{"formula": "BaZn2O3", "sg": "Immm", "xc": "DSH", "calculated band gap [eV]": 4.26}
{"formula": "orthorhombic Sr2TaNO3", "sg": "Cmcm", "xc": "HSE06", "calculated band gap [eV]": 2.01}